DFT results

Calculations on MgZnPbSnTe4 in P2/m with PBEsol yield a cell volume (Z = 1) of 225.1 Å³ and a volume per atom of 28.14 Å³.